First-principles data

crystal  space group  system  theory  remark  result
NaMg4As3O12  I-42d, tetragonal  -  r2SCAN  -  energy above hull 0.0 meV/atom; cohesive energy 4.75 eV/atom; density 4.01 g/cm³
SnAl4Se7  Pmn2_1, orthorhombic  -  r2SCAN+rVV10  -  distance to the next valence band 0.00 eV
Al3Sr7N2  Cmmm, orthorhombic  -  r2SCAN  -  states at the Fermi level per eV per atom of its element (Sr 4d) 0.37; states at the Fermi level per eV per atom of its element (Al 3p) 0.89; states at the Fermi level per eV per atom of its element (N 2p) 0.094
LaK2RbBr6  R3, rhombohedral  under biaxial strain of +1% in the (0001) plane, other dimensions fixed  HSE06+BSE  doubtful  binding energy of the lowest direct exciton 2.041 eV; energy of the lowest bright exciton 3.726 eV; refractive index at 589 nm with excitons 1.793
NbCsB2O6  Pmn2_1, orthorhombic  -  r2SCAN shifted to the HSE06 gap  -  refractive index at 589 nm (along a) 1.80; refractive index at 589 nm (along b) 1.82; refractive index at 589 nm (along c) 1.82
Rh3RuNi3  P6_3/m, hexagonal  -  r2SCAN  -  formation energy 0.07 eV per atom
Hf2Ge(211) on a RbF(100) substrate  -  -  r2SCAN+rVV10 with HSE06 band edges  this method failed a lab check: a barrier's change between two metals on one substrate  electron barrier 0.800 eV; hole barrier 6.94 eV
La5Sb2Te  P4/mmm  -  r2SCAN  -  shear modulus 28 GPa; Young's modulus 72 GPa
GaCu6Si  P-6m2, hexagonal  -  r2SCAN  -  field gradient Vzz (Ga) -0.52 ×10²¹ V/m²; field gradient's asymmetry (Ga) 0.00; quadrupole coupling size (Ga) 2.17 MHz; highest NQR line (Ga) 1.08 MHz; field gradient Vzz (Si) -0.55 ×10²¹ V/m²; field gradient's asymmetry (Si) 0.00
Al2Pd7Sr3  R-3m, rhombohedral  -  r2SCAN  -  elastic constant (C11) 143 GPa; elastic constant (C12) 63.0 GPa; elastic constant (C13) 61.6 GPa; elastic constant (C33) 157 GPa; elastic constant (C44) 31.6 GPa; elastic constant (C14) 8.5 GPa
Ga4SiGeSe2  I-4  -  r2SCAN  -  hole mass (harmonic mean over directions) 0.172 m_e; highest zone-centre vibration of the computed cell 395.1 cm⁻¹; energy of mixing from Ga2SiSe and Ga2GeSe in the I-42d structure 0.336 meV/atom
HfTi4N5  I4/mmm  -  SevenNet-0 (machine-learned potential)  -  volume 10.1 Å³ per atom
Si5C2N4  Cmc2_1, orthorhombic  temperature: 300, grain: 20  Boltzmann equation in PET-MAD, on a structure that the potential relaxed and DFT didn't  -  mean lattice thermal conductivity at 300 K by the Boltzmann equation in a learned potential 163.65 W/(m K); lattice thermal conductivity in its best direction at 300 K by the Boltzmann equation in a learned potential 254.68 W/(m K); lattice thermal conductivity in its worst direction at 300 K by the Boltzmann equation in a learned potential 88.20 W/(m K); ratio of the best direction's lattice thermal conductivity to the worst's at 300 K by the Boltzmann equation in a learned potential 2.89; mean lattice thermal conductivity with one isotope of each element at 300 K by the Boltzmann equation in a learned potential 173.55 W/(m K); mean width of the phonons, as a share of their frequency, at 300 K by the Boltzmann equation in a learned potential 0.17 %
Pt4Sr2Ge3As  P-4m2, tetragonal  -  r2SCAN  -  reflectance (450 nm) 44 %; reflectance (550 nm) 54 %; reflectance (633 nm) 63 %; reflectance (650 nm) 64 %
CoLi3Na3F8  C2/m, monoclinic  -  r2SCAN+U  -  energy above hull 50 meV/atom; density 3.06 g/cm³
CaC2S2O6F6  R-3, rhombohedral  -  r2SCAN+rVV10 and r2SCAN  -  strongest infrared line 1232 cm-1; strongest infrared line's intensity 3479 km/mol; total infrared intensity 6695 km/mol; highest polar longitudinal frequency 1311 cm-1